Calculated properties

CdPbSe₂ (space group C2/m, monoclinic)
functional: r²SCAN
conventional cell volume: 628.5 Å³
number of atoms in the cell: 24
volume per atom: 26.19 Å³

YTi₁₇Ir₁₈ (space group P4/mmm, tetragonal)
functional: r²SCAN
volume of the conventional unit cell: 544.0 Å³
number of formula units Z: 1

TaW₂Al (space group P4/nmm, tetragonal)
functional: r²SCAN
unit cell volume (Z = 2): 130.2 Å³
volume per atom: 16.28 Å³

TaWS₂Se₂ (space group Pm, monoclinic)
functional: r²SCAN+D3(BJ)
volume of the unit cell: 120.3 Å³
number of atoms in the cell: 6

CuCdZn₂O₄ (space group Amm2, orthorhombic)
functional: GGA-PBE
volume of the unit cell (Z = 2): 224.0 Å³
volume per atom: 14.00 Å³

Cs₂SrZn₂Se₄ (space group C2/m, monoclinic)
functional: PET-OMAD-S (machine-learned potential)
volume of the conventional unit cell: 541.4 Å³
number of atoms in the cell: 18

TiWRu₃Co₂Ni (space group I2₁2₁2₁, orthorhombic)
functional: GGA-PBEsol
unit-cell volume: 401.7 Å³
number of formula units Z: 4

BaSrDySbO₆ (space group F4̄3m, cubic)
functional: r²SCAN
cell volume V: 588.0 Å³
number of atoms in the cell: 40
volume per atom: 14.70 Å³

YSc₂GaN₄ (space group Pmmm, orthorhombic)
functional: r²SCAN
cell volume (Z = 1): 94.13 Å³
volume per atom: 11.77 Å³

BaIrZn₂Ge (space group P4/mmm, tetragonal)
functional: r²SCAN
unit cell volume (5 atoms): 113.6 Å³

ZrNb (space group P2₁/m, monoclinic)
functional: GGA-PBEsol
unit cell volume: 78.40 Å³
number of atoms in the cell: 4
volume per atom: 19.60 Å³

TaSiC₂ (space group P4̄m2, tetragonal)
functional: LAK
cell volume V: 50.19 Å³
number of atoms in the cell: 4

MgPb3Sn2Te6 (space group C2/m)
functional: r²SCAN+rVV10
cell volume V (24 atoms): 768.6 Å³

TiTa₃N₆ (space group Cmcm, orthorhombic)
functional: r²SCAN
volume of the conventional unit cell (40 atoms): 490.4 Å³

AlIn₃S₆ (space group Cm, monoclinic)
functional: PET-OMat-S+D3(BJ) (machine-learned potential)
conventional cell volume: 559.9 Å³
number of formula units Z: 2

wurtzite indium antimonide
functional: r²SCAN
unit cell volume: 140.9 Å³
number of atoms in the cell: 4

YPaW₂N₆ (space group Imm2, orthorhombic)
functional: r²SCAN
unit cell volume (20 atoms): 239.2 Å³
volume per atom: 11.96 Å³

B1 lithium fluoride
functional: r²SCAN+rVV10
unit cell volume (8 atoms): 62.80 Å³

Al₅InP₄As₂ (space group Cm, monoclinic)
functional: GGA-PBEsol
cell volume: 528.2 Å³
number of formula units Z: 2

face-centered cubic palladium
functional: MACE-MPA-0 (machine-learned potential)
unit cell volume: 62.08 Å³
number of atoms in the cell: 4
volume per atom: 15.52 Å³

spinel cadmium chromite (space group Fd3̄m, cubic)
functional: r²SCAN+D4
unit cell volume: 632.2 Å³
number of atoms in the cell: 56

cubic double perovskite Ba₂BiSbO₆
functional: SevenNet-0 (machine-learned potential)
unit-cell volume: 652.2 Å³
number of atoms in the cell: 40

CsLaS₂ (space group R3̄m, rhombohedral)
functional: r²SCAN+rVV10
cell volume (hexagonal axes): 387.5 Å³
number of formula units Z: 3
volume per atom: 32.29 Å³

FeCrS₃ (space group R3c, rhombohedral)
functional: r²SCAN
volume of the unit cell (hexagonal axes, 30 atoms): 509.7 Å³

Sc2O3 (space group Pbcn)
functional: GGA-PBEsol
volume of the unit cell: 222.7 Å³
number of formula units Z: 4

In₂AlGaSe₄ (space group I4̄2m, tetragonal)
functional: GGA-PBEsol
unit cell volume (16 atoms): 396.8 Å³

CuHgTeI (space group Pna2₁, orthorhombic)
functional: r²SCAN
unit cell volume (16 atoms): 507.2 Å³

KCu2H3Se2O10 (space group C2/m)
functional: r²SCAN
conventional cell volume: 409.7 Å³
number of atoms in the cell: 36

Cs₄BaCaCl₄IBr₃ (space group Amm2, orthorhombic)
functional: HSE06
unit cell volume: 1213 Å³
number of formula units Z: 2

ordered LaSb₀.₅As₀.₅ (space group R3̄m, rhombohedral)
functional: PET-OMAD-S (machine-learned potential)
unit cell volume (hexagonal axes, 12 atoms): 377.0 Å³
volume per atom: 31.42 Å³

ScAsO4 (space group I-4)
functional: SevenNet-l3i5 (machine-learned potential)
cell volume (Z = 2): 291.4 Å³
volume per atom: 24.28 Å³

Mg₃BeZn₂S₆ (space group Cm, monoclinic)
functional: GGA-PBEsol
cell volume (Z = 2): 477.3 Å³